First-principles data

With PBEsol+DMFT at 600 K, we obtain for gamma-FeNaO₂ (double counting: following, kelvin: 600) a relative DMFT spectral weight of the magnetic ions at the poorer gap edge (taken as 0 for no gap or a gap set by a wide band) of 43 %.